* monoclinic BFSe in C2/m: r²SCAN+rVV10 ΔE_hull 88 meV per atom, atomization energy per atom 4.66 eV per atom, mass density 3.70 g/cm3
* B1 zinc monoxide: r2SCAN ΔE_hull 103 meV per atom, atomization energy per atom 3.69 eV per atom, mass density 6.96 g/cm3 [measured: density 6.91 g/cm³ (rock salt); ZnO (P63mc): cohesive energy 3.8 eV per atom (heat of atomization, solid oxide)]
* monoclinic FeLi5O8Si2 in C2: r²SCAN+U ΔE_hull 24 meV per atom, mass density 2.73 g/cm3
* triclinic AgCsF6Te in P1: r2SCAN ΔE_hull 82 meV per atom, atomization energy per atom 3.42 eV per atom, mass density 4.55 g/cm3, energy of formation including the spin-orbit interaction -2.179 eV per atom
* double perovskite CrO6SbSr2 in C2/m: r²SCAN+U ΔE_hull 0.0 meV per atom, mass density 6.03 g/cm3, energy of formation including the spin-orbit interaction -2.614 eV per atom
* trigonal Ba2BrHO in P3m1: r²SCAN+rVV10 ΔE_hull 17 meV per atom, atomization energy per atom 4.35 eV per atom, mass density 4.76 g/cm3
* orthorhombic potassium octahydridotriborate in Cmcm: r2SCAN ΔE_hull 56 meV per atom, atomization energy per atom 3.43 eV per atom, mass density 1.14 g/cm3
* tetragonal AgCu3F12Rb4 in I4/mmm: r²SCAN+U ΔE_hull 10 meV per atom, mass density 4.94 g/cm3
* rhombohedral Cd4F10Hg in R-3m: r2SCAN ΔE_hull 2 meV per atom, atomization energy per atom 3.22 eV per atom, mass density 7.01 g/cm3, energy of formation including the spin-orbit interaction -2.310 eV per atom
* orthorhombic MgRbTe3Tm in Cmcm: r²SCAN+rVV10 (remark: 4f levels left out) ΔE_hull 7 meV per atom, mass density 5.30 g/cm3, energy of formation including the spin-orbit interaction -1.402 eV per atom
* triclinic As2NaNbO7 in P1: r2SCAN ΔE_hull 29 meV per atom, atomization energy per atom 4.95 eV per atom, mass density 4.12 g/cm3
* rhombohedral Lu3Mg2S8V in R-3m: r2SCAN ΔE_hull 39 meV per atom, atomization energy per atom 5.11 eV per atom, mass density 4.67 g/cm3